First-principles data

1. ε-In2S3: strained cells' levels (r²SCAN, without spin-orbit coupling) deformation potential constant E_1 for electrons 7.8 eV
2. BiZn2Sb3 (space group P41), temperature: 900, bands: hse06, carriers: electrons, doping: 19: strained cells' levels (r²SCAN, without spin-orbit coupling) deformation potential constant E_1 for electrons 1.5 eV